Computed values

Formula; Symmetry; System; Theory; Remark; Result
InNiGe; P21/m, no. 11; -; r²SCAN; -; formation energy from the elements -0.13 eV/atom
La3GeTe2; Immm; -; r²SCAN+rVV10; -; maximum ρλ over the transport axes 33.3 ×10⁻¹⁶ Ω m²
BaSb2O(BO3)2; P63/m; -; Meep, on r²SCAN+rVV10 with the gap of HSE06; -; metalens zone efficiency at 532 nm 29.8 %
ordered Ta0.5Nb0.5Pt7; P4/mmm, no. 123; -; r²SCAN; -; "imaginary part of the interband dielectric function at 0.5 eV 89; imaginary part of the interband dielectric function at 0.75 eV 65; imaginary part of the interband dielectric function at 1 eV 42; imaginary part of the interband dielectric function at 1.25 eV 52; imaginary part of the interband dielectric function at 1.5 eV 66; imaginary part of the interband dielectric function at 2 eV 35"
Ga2CaSiN4; I-42m, no. 121; -; r²SCAN; -; r2SCAN band gap without spin-orbit coupling 2.26 eV
Al2Ga3Hf3; Pmmm, no. 47; constrained to the Ti3Ga3Al2 lattice; r²SCAN; -; "mean nearest-neighbour distance 2.717 Å; ⟨d_NN⟩ (Hf site, 12-fold coordination) 2.818 Å"
PdNi3TiZrHfAs4; Pm, no. 6; -; HSE06 with spin–orbit coupling; -; "undoped Seebeck coefficient along the third-best conducting direction at 300 K -7 uV/K; undoped Seebeck coefficient along the third-best conducting direction at 600 K -29 uV/K; undoped Seebeck coefficient along the third-best conducting direction at 900 K -52 uV/K"
amorphous In52Ga48 oxide; -; -; r²SCAN+rVV10; a learned potential made the glass; "300 K min. thermal conductivity (Cahill-Pohl) 0.95 W/m-K; Cahill-Pohl minimum thermal conductivity at high temperature 1.1 W/m-K; compressional wave velocity 5.05 km s⁻¹; transverse speed of sound 2.63 km s⁻¹"